[r2SCAN with HSE06 band edges] Al2BeN4Si in I-42m, Tm incorporated on the Al sublattice (Tm_Al): emission width at 300 K (electron capture at charge +1) = 0.61 eV
[HSEsol] Mn6Bi3Se2S in C2/m (remark: not the ground state): theoretical band gap = 0.00 eV